Compound  Space group  Theory  Volume of the conventional unit cell (hexagonal axes, Z = 3) [Å³]
CaSnN2  R-3m, #166  HSE06 hybrid DFT  155.3